When a Mg-for-Pr substitution (MgPr) in Pr2O2Te (I4/mmm) is calculated with r²SCAN with HSE06 band edges (remark: further charges may be stable; 4f levels left out), the acceptor level (1-/0) above Ev is 0.19 eV and the acceptor level (1-/0) below Ec is 2.17 eV.
When a H interstitial (H(i)) in ZnCa2O3 (Cmc21) is calculated with DD-RSH-CAM, the transition level (1-/1+) above Ev is 4.70 eV and the transition level (1-/1+) below Ec is 1.10 eV.
When antisite Cs on the Ba sublattice (CsBa) in Dion–Jacobson layered perovskite Ta3Ba2CsO10 is calculated with HSE06 (remark: further charges may be stable), the acceptor level (1-/0) above Ev is 0.50 eV and the acceptor level (1-/0) below Ec is 2.88 eV.
When a Co-for-Mg substitution (CoMg) in Mg2CaN2 (P-3m1) is calculated with HSE06, the double donor level (1+/2+) above Ev is 0.26 eV, the double donor level (1+/2+) below Ec is 2.99 eV, the donor level (0/1+) above Ev is 0.39 eV, the donor level (0/1+) below Ec is 2.87 eV, the acceptor level (1-/0) above Ev is 2.66 eV and the acceptor level (1-/0) below Ec is 0.59 eV.